DFT results

Crystal & Space group & Functional & Result \\
\hline
MoZnTeO$_{6}$ & P2$_{1}$2$_{1}$2 & r2SCAN+rVV10 & averaged Zn self-IFC 121 N/m; averaged Mo self-IFC 895 N/m; averaged Te self-IFC 400 N/m; averaged O self-IFC 238 N/m \\
ThCr2Si2-type Co$_{2}$SrSi$_{2}$ & - & DFT (r2SCAN) & averaged Sr self-IFC 99 N/m; averaged Co self-IFC 212 N/m; averaged Si self-IFC 186 N/m \\
C$_{10}$H$_{12}$S$_{4}$ & P$\bar{1}$ & r2SCAN+rVV10 & averaged C self-IFC 701 N/m; averaged H self-IFC 222 N/m; averaged S self-IFC 285 N/m \\
Er3CuGeS7 & No. 173 & DFT (r2SCAN) & averaged Er self-IFC 115 N/m; averaged Cu self-IFC 114 N/m; averaged Ge self-IFC 272 N/m; averaged S self-IFC 138 N/m \\
CuAg$_{2}$PTe$_{4}$ & I$\bar{4}$ & r2SCAN+rVV10 & averaged Ag self-IFC 53 N/m; averaged Cu self-IFC 80 N/m; averaged P self-IFC 152 N/m; averaged Te self-IFC 112 N/m \\
lanthanum fluoroselenide (LaSeF) & P6$_{3}$/mmc & DFT (r2SCAN) & averaged La self-IFC 133 N/m; averaged Se self-IFC 82 N/m; averaged F self-IFC 83 N/m \\
BiRuSe & P21/c & DFT (r2SCAN) & averaged Bi self-IFC 159 N/m; averaged Ru self-IFC 240 N/m; averaged Se self-IFC 183 N/m \\
Ga8SbAs7 & F-43m & DFT (r2SCAN) & averaged Ga self-IFC 148 N/m; averaged Sb self-IFC 195 N/m; averaged As self-IFC 173 N/m \\
MgCaSe$_{2}$ & P4/mmm & DFT (r2SCAN) & averaged Ca self-IFC 104 N/m; averaged Mg self-IFC 34 N/m; averaged Se self-IFC 85 N/m \\
Sc2(SeO3)3 & P63/m & DFT (r2SCAN) & averaged Sc self-IFC 255 N/m; averaged Se self-IFC 573 N/m; averaged O self-IFC 235 N/m \\
Zn$_{2}$AsO$_{5}$H & P$\bar{1}$ & DFT (r2SCAN) & averaged Zn self-IFC 160 N/m; averaged H self-IFC 270 N/m; averaged As self-IFC 786 N/m; averaged O self-IFC 292 N/m \\
Na6MnS4 & P63mc & DFT (r2SCAN) & averaged Na self-IFC 38 N/m; averaged Mn self-IFC 126 N/m; averaged S self-IFC 83 N/m \\
La5Ni6In11 & Cmmm & DFT (r2SCAN) & averaged La self-IFC 90 N/m; averaged Ni self-IFC 74 N/m; averaged In self-IFC 93 N/m \\
V$_{4}$Sc$_{2}$O$_{9}$ & P2/c & r2SCAN+U & averaged Sc self-IFC 250 N/m; averaged V self-IFC 284 N/m; averaged O self-IFC 198 N/m \\
strontium diazide (Sr(N$_{3}$)$_{2}$) & Fddd & DFT (r2SCAN) & averaged Sr self-IFC 98 N/m; averaged N self-IFC 707 N/m \\
dilithium tungstate-IV & C2/c & DFT (r2SCAN) & averaged Li self-IFC 56 N/m; averaged W self-IFC 796 N/m; averaged O self-IFC 260 N/m \\
BaCaCoN2 & C2/m & DFT (r2SCAN) & averaged Ba self-IFC 93 N/m; averaged Ca self-IFC 113 N/m; averaged Co self-IFC 217 N/m; averaged N self-IFC 149 N/m \\
LaYO3 & Ibca & DFT (r2SCAN) & averaged La self-IFC 215 N/m; averaged Y self-IFC 222 N/m; averaged O self-IFC 135 N/m \\
HfSr$_{4}$O$_{6}$ & R$\bar{3}$c & DFT (r2SCAN) & averaged Sr self-IFC 122 N/m; averaged Hf self-IFC 377 N/m; averaged O self-IFC 135 N/m \\
PdP$_{2}$O$_{6}$ & Pmna & DFT (r2SCAN) & averaged Pd self-IFC 352 N/m; averaged P self-IFC 992 N/m; averaged O self-IFC 401 N/m \\
TiHfBa$_{2}$O$_{6}$ & P4mm & DFT (r2SCAN) & averaged Ba self-IFC 115 N/m; averaged Hf self-IFC 354 N/m; averaged Ti self-IFC 348 N/m; averaged O self-IFC 168 N/m \\
BeB$_{2}$C$_{2}$ & Pmmn & DFT (r2SCAN) & averaged Be self-IFC 150 N/m; averaged B self-IFC 474 N/m; averaged C self-IFC 508 N/m \\
Pt$_{2}$BaP$_{3}$ & P2$_{1}$/c & DFT (r2SCAN) & averaged Ba self-IFC 52 N/m; averaged Pt self-IFC 216 N/m; averaged P self-IFC 229 N/m \\
Ti$_{2}$Ge$_{3}$Si & Pmma & DFT (r2SCAN) & averaged Ti self-IFC 169 N/m; averaged Ge self-IFC 147 N/m; averaged Si self-IFC 133 N/m \\